Calculated properties

Calculations on Ti3Cu2 [I4/mmm, No. 139] with hybrid DFT (HSE06) yield a volume of the conventional unit cell (Z = 2) of 148.9 Å³.
Calculations on SrCa2PbTe4 [P2/m] with DFT-PBEsol yield a unit cell volume (Z = 1) of 264.7 Å³.